Calculated properties

PbCd2MnCl8 [P2/m] by r2SCAN+U+rVV10 -> quadrupole coupling size (Mn) 18.6 MHz, highest NQR line (Mn) 5.46 MHz
GaPtIrSc [No. 47] by r2SCAN -> quadrupole coupling size (Ga) 10.6 MHz, highest NQR line (Ga) 5.63 MHz
RuMn$_{2}$Ti$_{3}$Si$_{3}$ [No. 38] by r2SCAN -> quadrupole coupling size (Ru) 125 MHz, highest NQR line (Ru) 37.3 MHz
Cs2MgGeTe4 [I-42m] by r2SCAN+rVV10 -> quadrupole coupling size (Mg) 3.71 MHz, highest NQR line (Mg) 1.11 MHz, field gradient Vzz (Ge) -0.66 ×10²¹ V/m², field gradient's asymmetry (Ge) 0.00, quadrupole coupling size (Ge) 3.13 MHz, highest NQR line (Ge) 0.521 MHz